Calculated properties

* hexagonal Ti<sub>6</sub>Sn<sub>5</sub> (space group P6<sub>3</sub>/mmc, hexagonal): r²SCAN Im ε<sub>inter</sub> at ħω = 0.5 eV 57, Im ε<sub>inter</sub> at ħω = 0.75 eV 44, Im ε<sub>inter</sub> at ħω = 1 eV 35, Im ε<sub>inter</sub> at ħω = 1.25 eV 26, Im ε<sub>inter</sub> at ħω = 1.5 eV 21, Im ε<sub>inter</sub> at ħω = 2 eV 16
* tetragonal Sc<sub>3</sub>Rh<sub>4</sub>Ge (space group P4/mmm, tetragonal): r²SCAN Im ε<sub>inter</sub> at ħω = 0.5 eV 42, Im ε<sub>inter</sub> at ħω = 0.75 eV 31, Im ε<sub>inter</sub> at ħω = 1 eV 37, Im ε<sub>inter</sub> at ħω = 1.25 eV 33, Im ε<sub>inter</sub> at ħω = 1.5 eV 22, Im ε<sub>inter</sub> at ħω = 2 eV 13
* HfAg5 (space group C2/m): r²SCAN Im ε<sub>inter</sub> at ħω = 3 eV 14, Im ε<sub>inter</sub> at ħω = 5 eV 5.4
* Mg6Pd2Pt (space group P-3m1): r²SCAN Im ε<sub>inter</sub> at ħω = 3 eV 7.2, Im ε<sub>inter</sub> at ħω = 5 eV 3.7
* NaZr2AsTe2 (space group R-3m): r2SCAN+rVV10 Im ε<sub>inter</sub> at ħω = 3 eV 7.6, Im ε<sub>inter</sub> at ħω = 5 eV 7.7
* BaBi2CuS4 (space group Cmcm): r2SCAN+rVV10 Im ε<sub>inter</sub> at ħω = 0.5 eV 6.4, Im ε<sub>inter</sub> at ħω = 0.75 eV 5.5, Im ε<sub>inter</sub> at ħω = 1 eV 5.5, Im ε<sub>inter</sub> at ħω = 1.25 eV 0.73, Im ε<sub>inter</sub> at ħω = 1.5 eV 1.2, Im ε<sub>inter</sub> at ħω = 2 eV 7.2
* rhombohedral SrLaSeS (space group R3m, rhombohedral): r2SCAN+rVV10 Im ε<sub>inter</sub> at ħω = 0.5 eV 4.6, Im ε<sub>inter</sub> at ħω = 0.75 eV 8.9, Im ε<sub>inter</sub> at ħω = 1 eV 3.8, Im ε<sub>inter</sub> at ħω = 1.25 eV 1.6, Im ε<sub>inter</sub> at ħω = 1.5 eV 1.1, Im ε<sub>inter</sub> at ħω = 2 eV 2.4
* cubic CoNiP (space group F-43m, cubic): r²SCAN Im ε<sub>inter</sub> at ħω = 0.5 eV 35, Im ε<sub>inter</sub> at ħω = 1 eV 35, Im ε<sub>inter</sub> at ħω = 1.25 eV 32, Im ε<sub>inter</sub> at ħω = 1.5 eV 25, Im ε<sub>inter</sub> at ħω = 2 eV 16
* monoclinic Mg<sub>7</sub>Ga<sub>3</sub> (space group C2/m, monoclinic): r²SCAN Im ε<sub>inter</sub> at ħω = 0.5 eV 126, Im ε<sub>inter</sub> at ħω = 0.75 eV 75, Im ε<sub>inter</sub> at ħω = 1 eV 51, Im ε<sub>inter</sub> at ħω = 1.25 eV 50, Im ε<sub>inter</sub> at ħω = 1.5 eV 38, Im ε<sub>inter</sub> at ħω = 2 eV 27
* SrPt4Sn (space group F-43m): r²SCAN Im ε<sub>inter</sub> at ħω = 3 eV 14, Im ε<sub>inter</sub> at ħω = 5 eV 8.4
* orthorhombic Nb<sub>5</sub>Pt<sub>3</sub> (space group Cmmm, orthorhombic): r²SCAN Im ε<sub>inter</sub> at ħω = 0.5 eV 104, Im ε<sub>inter</sub> at ħω = 0.75 eV 77, Im ε<sub>inter</sub> at ħω = 1 eV 66, Im ε<sub>inter</sub> at ħω = 1.25 eV 49, Im ε<sub>inter</sub> at ħω = 1.5 eV 38, Im ε<sub>inter</sub> at ħω = 2 eV 26
* Y7In3C2 (space group Cmmm): r²SCAN Im ε<sub>inter</sub> at ħω = 0.5 eV 16, Im ε<sub>inter</sub> at ħω = 0.75 eV 14, Im ε<sub>inter</sub> at ħω = 1 eV 16, Im ε<sub>inter</sub> at ħω = 1.25 eV 18, Im ε<sub>inter</sub> at ħω = 1.5 eV 19, Im ε<sub>inter</sub> at ħω = 2 eV 21
* Ti4Mo2Si3C3 (space group C2/c): r²SCAN Im ε<sub>inter</sub> at ħω = 0.5 eV 88, Im ε<sub>inter</sub> at ħω = 0.75 eV 43, Im ε<sub>inter</sub> at ħω = 1 eV 27, Im ε<sub>inter</sub> at ħω = 1.25 eV 21, Im ε<sub>inter</sub> at ħω = 1.5 eV 20, Im ε<sub>inter</sub> at ħω = 2 eV 17
* Zr2Cu2Ga (space group P4/mbm): r²SCAN Im ε<sub>inter</sub> at ħω = 3 eV 11, Im ε<sub>inter</sub> at ħω = 5 eV 9.8
* orthorhombic Sn<sub>2</sub>P (space group Cmcm, orthorhombic): r²SCAN Im ε<sub>inter</sub> at ħω = 0.5 eV 61, Im ε<sub>inter</sub> at ħω = 0.75 eV 61, Im ε<sub>inter</sub> at ħω = 1 eV 68, Im ε<sub>inter</sub> at ħω = 1.25 eV 67, Im ε<sub>inter</sub> at ħω = 1.5 eV 47, Im ε<sub>inter</sub> at ħω = 2 eV 34
* orthorhombic Ca<sub>3</sub>MgPd<sub>3</sub> (space group Cmcm, orthorhombic): r²SCAN Im ε<sub>inter</sub> at ħω = 0.5 eV 71, Im ε<sub>inter</sub> at ħω = 0.75 eV 49, Im ε<sub>inter</sub> at ħω = 1 eV 39, Im ε<sub>inter</sub> at ħω = 1.25 eV 21, Im ε<sub>inter</sub> at ħω = 1.5 eV 13, Im ε<sub>inter</sub> at ħω = 2 eV 7.4
* tetragonal Y<sub>2</sub>MgAg<sub>5</sub> (space group I4/mmm, tetragonal): r²SCAN Im ε<sub>inter</sub> at ħω = 3 eV 9.9, Im ε<sub>inter</sub> at ħω = 5 eV 4.8
* LaIn5 (space group Immm): r²SCAN Im ε<sub>inter</sub> at ħω = 0.5 eV 90, Im ε<sub>inter</sub> at ħω = 0.75 eV 78, Im ε<sub>inter</sub> at ħω = 1 eV 68, Im ε<sub>inter</sub> at ħω = 1.25 eV 54, Im ε<sub>inter</sub> at ħω = 1.5 eV 42, Im ε<sub>inter</sub> at ħω = 2 eV 26
* monoclinic Y<sub>2</sub>Au<sub>3</sub>Ga<sub>2</sub> (space group C2/m, monoclinic): r²SCAN Im ε<sub>inter</sub> at ħω = 0.5 eV 47, Im ε<sub>inter</sub> at ħω = 0.75 eV 40, Im ε<sub>inter</sub> at ħω = 1 eV 32, Im ε<sub>inter</sub> at ħω = 1.25 eV 29, Im ε<sub>inter</sub> at ħω = 1.5 eV 26, Im ε<sub>inter</sub> at ħω = 2 eV 21
* HfRhSn (space group F-43m): r²SCAN Im ε<sub>inter</sub> at ħω = 3 eV 25, Im ε<sub>inter</sub> at ħω = 5 eV 13
* tetragonal Zr<sub>4</sub>CuP (space group P4/mcc, tetragonal): r²SCAN Im ε<sub>inter</sub> at ħω = 0.5 eV 76, Im ε<sub>inter</sub> at ħω = 0.75 eV 66, Im ε<sub>inter</sub> at ħω = 1 eV 46, Im ε<sub>inter</sub> at ħω = 1.25 eV 34, Im ε<sub>inter</sub> at ħω = 1.5 eV 27, Im ε<sub>inter</sub> at ħω = 2 eV 23
* orthorhombic Ba<sub>4</sub>Pt<sub>3</sub>Zn (space group Pmm2, orthorhombic): r²SCAN Im ε<sub>inter</sub> at ħω = 0.5 eV 21, Im ε<sub>inter</sub> at ħω = 0.75 eV 17, Im ε<sub>inter</sub> at ħω = 1 eV 12, Im ε<sub>inter</sub> at ħω = 1.25 eV 13, Im ε<sub>inter</sub> at ħω = 1.5 eV 14, Im ε<sub>inter</sub> at ħω = 2 eV 13
* Zr2MnFe (space group Fm-3m): r²SCAN Im ε<sub>inter</sub> at ħω = 0.5 eV 37, Im ε<sub>inter</sub> at ħω = 0.75 eV 40, Im ε<sub>inter</sub> at ħω = 1 eV 19, Im ε<sub>inter</sub> at ħω = 1.25 eV 15, Im ε<sub>inter</sub> at ħω = 1.5 eV 14, Im ε<sub>inter</sub> at ħω = 2 eV 13
* monoclinic La<sub>2</sub>YHfAs<sub>4</sub> (space group P2/m, monoclinic): r2SCAN+rVV10 Im ε<sub>inter</sub> at ħω = 3 eV 10, Im ε<sub>inter</sub> at ħω = 5 eV 10
* rhombohedral LaAu<sub>4</sub>In<sub>3</sub> (space group R-3m, rhombohedral): r²SCAN Im ε<sub>inter</sub> at ħω = 0.5 eV 62, Im ε<sub>inter</sub> at ħω = 0.75 eV 53, Im ε<sub>inter</sub> at ħω = 1 eV 48, Im ε<sub>inter</sub> at ħω = 1.25 eV 42, Im ε<sub>inter</sub> at ħω = 1.5 eV 31, Im ε<sub>inter</sub> at ħω = 2 eV 24
* tetragonal Y<sub>4</sub>Rh<sub>3</sub>Cu (space group P4/mmm, tetragonal): r²SCAN Im ε<sub>inter</sub> at ħω = 0.5 eV 72, Im ε<sub>inter</sub> at ħω = 0.75 eV 45, Im ε<sub>inter</sub> at ħω = 1 eV 24, Im ε<sub>inter</sub> at ħω = 1.25 eV 18, Im ε<sub>inter</sub> at ħω = 1.5 eV 14, Im ε<sub>inter</sub> at ħω = 2 eV 8.9
* Nb6RuPt (space group Pm-3): r²SCAN Im ε<sub>inter</sub> at ħω = 0.5 eV 108, Im ε<sub>inter</sub> at ħω = 0.75 eV 81, Im ε<sub>inter</sub> at ħω = 1 eV 64, Im ε<sub>inter</sub> at ħω = 1.25 eV 57, Im ε<sub>inter</sub> at ħω = 1.5 eV 49, Im ε<sub>inter</sub> at ħω = 2 eV 37
* orthorhombic Ti<sub>3</sub>Rh<sub>4</sub>In (space group Pmma, orthorhombic): r²SCAN Im ε<sub>inter</sub> at ħω = 0.5 eV 70, Im ε<sub>inter</sub> at ħω = 0.75 eV 45, Im ε<sub>inter</sub> at ħω = 1 eV 33, Im ε<sub>inter</sub> at ħω = 1.25 eV 27, Im ε<sub>inter</sub> at ħω = 1.5 eV 20, Im ε<sub>inter</sub> at ħω = 2 eV 17
* hexagonal FrZn<sub>3</sub>F<sub>9</sub> (space group P6/mmm, hexagonal): r²SCAN Im ε<sub>inter</sub> at ħω = 3 eV 0.05, Im ε<sub>inter</sub> at ħω = 5 eV 0.03
* monoclinic Sc<sub>2</sub>Ga<sub>2</sub>Al<sub>3</sub> (space group C2/m, monoclinic): r²SCAN Im ε<sub>inter</sub> at ħω = 3 eV 17, Im ε<sub>inter</sub> at ħω = 5 eV 10
* monoclinic Y<sub>3</sub>Pd<sub>4</sub>In<sub>7</sub> (space group C2/m, monoclinic): r²SCAN Im ε<sub>inter</sub> at ħω = 3 eV 9.8, Im ε<sub>inter</sub> at ħω = 5 eV 6.5
* monoclinic La<sub>6</sub>GeAs<sub>5</sub> (space group C2/m, monoclinic): r2SCAN+rVV10 Im ε<sub>inter</sub> at ħω = 3 eV 8.1, Im ε<sub>inter</sub> at ħω = 5 eV 7.6